Calculated properties

Na2SrBr2Cl2 in C2/m, no. 12 by r²SCAN+rVV10 shifted to the HSE06 gap -> long-wavelength limit of the optical refractive index n∞ 1.66, electronic part of the relative permittivity (εel) 2.75, index of refraction n for 589 nm light 1.68, long-wavelength birefringence 0.036, birefringence value (Δn) at λ = 589 nm 0.039, Abbe number 39
CaFeOS in P6_3mc, no. 186 by r²SCAN shifted to the HSE06 gap -> long-wavelength limit of the optical refractive index n∞ 2.17, electronic part of the relative permittivity (εel) 4.71, index of refraction n for 589 nm light 2.27, long-wavelength birefringence 0.211, birefringence value (Δn) at λ = 589 nm 0.278, Abbe number 12
W5Mo4 in C2/m, no. 12 by DFT (r2SCAN) -> calculated band gap 0.00 eV
Sc3Rh4Si4 in Immm, no. 71 by DFT (r2SCAN) -> principal component of the electric field gradient at the rhodium site -7.44 ×10²¹ V/m², EFG asymmetry (Rh) 0.56
TmCuIn in P-62m, no. 189 by DFT (r2SCAN) -> occupation n_5d per Tm atom 2.2, mean energy of the filled thulium 5d states measured from the Fermi level -2.24 eV, occupation n_3d per Cu atom 9.7, mean energy of the filled copper 3d states measured from the Fermi level -3.38 eV, occupation n_5s per In atom 1.1, mean energy of the filled indium 5s states measured from the Fermi level -6.04 eV
Li2CeSc2Se6 in C2/m by hybrid DFT (HSE06) -> calculated band gap 1.85 eV
LiCeBr5 in C2/c, no. 15 by r²SCAN+rVV10 -> NN Li–Br separation 2.53 Å, NN Ce–Br separation 2.74 Å
La2Rh2Al in Cmce, no. 64 by DFT (r2SCAN) -> optical reflectivity R at 450 nm 53 %, optical reflectivity R at 550 nm 50 %, optical reflectivity R at 633 nm 52 %, optical reflectivity R at 650 nm 52 %
Y3AlO6 in Cmc2_1, no. 36 by DFT (r2SCAN) -> compression modulus 152 GPa
KRhF6 in R-3, (11-20) surface, 7.5 Å film by DFT (r2SCAN) -> E_vac − E_VBM 8.22 eV
La4Ag2In5 in P2/m, no. 10 by DFT (r2SCAN) -> magnetization 0.024 T, spin polarization of the density of states at the Fermi level 9 %
Li3Er3SnS8 in R-3m by DFT (r2SCAN) -> formation energy from the elements -1.79 eV/atom
TiWRh6 in P-6m2, no. 187 by DFT (r2SCAN) -> formation energy from the elements -0.49 eV/atom
rhombohedral neodymium aluminum borate by DFT (r2SCAN) -> principal component of the electric field gradient at the aluminum site 0.38 ×10²¹ V/m², EFG asymmetry (Al) 0.50, Al NQCC (absolute value) 1.34 MHz, position of the highest-frequency peak in the aluminum NQR spectrum 0.386 MHz
WC-type molybdenum phosphide, Zn-on-Mo substitution, 1 in 27 by hybrid DFT (HSE06) -> substitution energy E_sub 3.20 eV
Ti6NSe2 in C2/m by DFT (r2SCAN) -> ⟨V_Bader⟩(Ti) 12.7 Å³, ⟨V_Bader⟩(N) 11.8 Å³, ⟨V_Bader⟩(Se) 21.8 Å³
CaLa2SnO6 in R-3, no. 148 by DFT (r2SCAN) -> phonon free energy at 50 K 55 meV atom⁻¹, phonon free energy at 100 K 52 meV atom⁻¹, phonon free energy at 200 K 40 meV atom⁻¹, phonon free energy at 298 K 19 meV atom⁻¹, phonon free energy at 600 K -82 meV atom⁻¹, phonon free energy at 1000 K -274 meV atom⁻¹
YSnBi in Cmcm, 119Sn Mössbauer spectrum by r²SCAN+rVV10 -> δIS (Sn, rel. to CaSnO3 or SnO2) 2.13 mm/s, QS(Sn) 1.45 mm/s, principal component of the electric field gradient at the tin site -15.6 ×10²¹ V/m², EFG asymmetry (Sn) 0.88
HfTi2S in Cmcm, no. 63 by DFT (r2SCAN) -> Ti NQCC (absolute value) 14.5 MHz, position of the highest-frequency peak in the titanium NQR spectrum 3.09 MHz, principal component of the electric field gradient at the sulfur site 1.57 ×10²¹ V/m², EFG asymmetry (S) 0.59, S NQCC (absolute value) 2.64 MHz, position of the highest-frequency peak in the sulfur NQR spectrum 1.39 MHz
FeAs2(010) covered by NbSe2(0001), lattice match 2 by r²SCAN+rVV10 (remark: this method failed a lab check: work of separation) -> work of separation per unit area 0.431 J/m²
orthorhombic Ba2SiO4 in Pnma by LAK -> formation energy from the elements -3.25 eV/atom; vs measured: formation enthalpy = -2287.8 kJ/mol, or -3.3874 eV/atom (298 K)
copper germanium sulfide in Imm2, no. 44, Si-on-Cu substitution, 25% Si by DFT (PBEsol) -> electronic DOS in a window of about ±0.4 eV centered on the Fermi energy 0.284 states/eV per atom
Sc2RhPtGa4 in Amm2, no. 38 by DFT (r2SCAN) -> elastic stiffness C44 31.2 GPa, elastic stiffness C55 65.1 GPa, elastic stiffness C66 81.8 GPa
Sr5Se2S2Te in Cm, no. 8 by hybrid DFT (HSE06) (remark: doubtful: it includes the strain energy of another functional's geometry) -> ΔH_mix relative to Sr5Se4Te (I4/m) and Sr5S4Te (I4/m) 3.978 meV atom⁻¹